Simulation summary

## IrPd₄Pt₄ (I4/mmm)
r²SCAN results
electric field gradient (EFG) V_zz at palladium nuclei: -0.60 ×10²¹ V/m²
unsigned quadrupole coupling constant (QCC) of Pd: 9.52 MHz
frequency of the uppermost Pd NQR line: 2.71 MHz

## SrAu2F8 (I422)
r²SCAN results
Fröhlich α (electrons): 6.93
mean LO phonon frequency ω_LO: 34 meV

## AgAuO₂ (P2₁/c), p-type conduction
HSE06 + spin-orbit coupling results
peak τ-scaled power factor σS²/τ at room temperature under the constraint abs(S) ≥ 100 μV K⁻¹: 11 ×10¹⁰ W/(m K² s)

## TiTaVRh (P4mm)
r²SCAN results
shear modulus: 75.7 GPa
Young modulus: 198 GPa
Poisson ratio: 0.31
ρ: 10.4 g/cm^3
K: 175 GPa

## Heusler Ni₂ZrIn (Fm3̄m)
r²SCAN results
real part of the relative permittivity at 633 nm: 0.86
imaginary permittivity ε″ at 633 nm: 15

## HfZrMoCo (P4mm), using the HfZrMoRh cell parameters
r²SCAN results
remark: without LO-TO splitting
ω_max(Γ): 205 cm^-1

## L12 HfPt₃ (Pm3̄m), (001) biaxial strain, ε = -2.25%
HSE06 results
lowest optical phonon frequency at Γ (imaginary shown as negative): 108.7 cm^-1

## DySb (Fm-3m), (100) surface, ending in DySb over DySb
r2SCAN+rVV10 results
work function: 4.17 eV